Calculated properties

r2SCAN+rVV10 run on C₁₄H₈O₂N₂Br₂ (space group P-1) finished: main component Vzz of the EFG tensor at O = -17.1 ×10²¹ V/m², asymmetry parameter of the electric field gradient at O = 0.03, magnitude of CQ(O) = 10.6 MHz, highest pure quadrupole resonance frequency of oxygen = 3.18 MHz, main component Vzz of the EFG tensor at N = -7.06 ×10²¹ V/m², asymmetry parameter of the electric field gradient at N = 0.47
r2SCAN+U run on LiV₂O₅ (space group Pmn2₁) finished: ΔHf = -2.4 eV per atom
r²SCAN run on Ba₂Mg₄ZnGa₃ (space group P-4m2) finished: ΔHf = -0.3 eV per atom
r²SCAN run on YFe4Al8 (space group I4/mmm) finished: elastic modulus c11 = 279 GPa, elastic modulus c12 = 36.0 GPa, elastic modulus c13 = 41.9 GPa, elastic modulus c33 = 263 GPa, elastic modulus c44 = 71.4 GPa, elastic modulus c66 = 78.6 GPa